| Formula | Space group | Theory | Result |
|---|---|---|---|
| thallium oxychloride | Pmmn | optB86b-vdW | volume of the conventional unit cell (Z = 2) 128.5 Å³; volume per atom 21.41 Å³ |
| nickel ditelluride | Pnma | r²SCAN | unit cell volume 274.2 Å³; number of formula units Z 4; volume per atom 22.85 Å³ |
| RuIr2NiAl4 | Pmmm | r²SCAN | cell volume 103.8 Å³; number of formula units Z 1; volume per atom 12.98 Å³ |
| ZrFeCo4 | F-43m | MACE-MPA-0 (machine-learned potential) | conventional cell volume (Z = 4) 310.9 Å³; volume per atom 12.96 Å³ |